Simulation summary

Zr2Mn3Ru (space group Cmcm)
functional: r2SCAN
net magnetic moment: 0.00 μB per formula unit

Li2CaGe (space group Pmmn)
functional: r2SCAN
total spin moment per formula unit: 0.00 μB

NaBiTi2O6 (space group R3)
functional: HSE06
total magnetic moment: 0.00 μB per formula unit

(NH4)2BiTeF3 (space group P3m1)
functional: optB86b-vdW
magnetic moment: 0.00 μB per formula unit

Zr5VN6 (space group C2/m)
functional: optB88-vdW
remark: another spin order may be lower
total magnetic moment per formula unit: 1.74 μB

KSr3H3I4 (space group Pmm2)
functional: r²SCAN+rVV10
total magnetic moment: 0.00 μB per formula unit

Li2CdSi (space group P2/m)
functional: r2SCAN
magnetic moment: 0.00 μB/formula unit

RbAgAl2Se4 (space group P2)
functional: r²SCAN+rVV10
net moment: 0.00 μB/formula unit

InSb2 (space group P-3m1)
functional: r2SCAN
total magnetic moment per formula unit: 0.00 μB

Cr2TiO5 (space group Cc)
functional: r²SCAN+rVV10
magnetic moment: 0.00 μB per formula unit

ReRh (space group P-6m2)
functional: r2SCAN
total magnetic moment: 0.00 μB per formula unit

Ti4VSn2Si (space group I4/mcm)
functional: r²SCAN+rVV10
total magnetic moment: 0.00 μB/formula unit

Sc2NiSi (space group P21/m)
functional: r2SCAN
net moment: 0.00 μB/formula unit

NaSnN (space group P63mc)
functional: r2SCAN
net moment: 0.00 μB/formula unit

LiVS2 (space group P-3m1)
functional: HSE06
remark: not the ground state
total spin moment per formula unit: 2.0 μB

WMo2N (space group Cmcm)
functional: r2SCAN
net magnetic moment: 0.00 μB/formula unit

C4H2S4 (space group P1)
functional: rev-vdW-DF2
total magnetization per formula unit: 0.00 μB

Na7Sn2I11 (space group C2/m)
functional: r2SCAN
total magnetic moment: 0.00 μB/formula unit

HfWNi2B2 (space group Pmn21)
functional: r2SCAN
total magnetic moment: 0.00 μB/formula unit

AgNO3 (space group R3c)
functional: r²SCAN+rVV10
magnetic moment: 0.00 μB/formula unit

cotunnite-type PbBr2
functional: r²SCAN+rVV10
magnetic moment: 0.00 μB/formula unit

Sr2TaN3 (space group C2/c)
functional: r²SCAN+rVV10
magnetic moment: 0.00 μB per formula unit

LiSmB4O8 (space group P21212)
functional: r²SCAN+rVV10
remark: 4f moments left out
net magnetic moment: 0.00 μB/formula unit

D019 Fe3Sn (space group P63/mmc)
functional: MS-PBEl
total magnetic moment: 7.53 μB per formula unit